formula; symmetry; system; functional; lowest zone-centre optic mode frequency (negative when imaginary) [cm⁻¹]
AsNSr6; C2/m; -2% uniaxial deformation along [100]; r²SCAN; 51.80